First-principles data

Q: What does PBEsol give for Fe4Co5 (No. 139)?
A: The cell volume V (18 atoms) is 194.2 Å³ and the volume per atom is 10.79 Å³.

Q: What does GFN1-xTB (tight binding) give for SnSi2 (No. 44)?
A: The cell volume V (12 atoms) is 300.2 Å³.

Task: estimate the revPBE result for diopside (CaMgSi2O6) (C2/c).
Answer: cell volume (40 atoms) 470.0 Å³

Q: What does MACE-MPA-0 (machine-learned potential) give for Cu3ZnO4 (No. 65)?
A: The volume of the unit cell is 156.6 Å³ and the number of atoms in the cell is 16.

Task: estimate the PBEsol result for LiVS2 (No. 12).
Answer: conventional cell volume 115.4 Å³, number of formula units Z 2 and volume per atom 14.42 Å³

Q: What does PET-OMat-S (machine-learned potential) give for NbNiGe (Pnma)?
A: The unit-cell volume (Z = 4) is 173.2 Å³.

Q: What does r2SCAN give for BaCuInSi2 (No. 119)?
A: The conventional cell volume (Z = 2) is 217.0 Å³.

Task: estimate the HSEsol result for SrYAgSe3 (No. 63).
Answer: volume of the conventional unit cell (24 atoms) 595.4 Å³ and volume per atom 24.81 Å³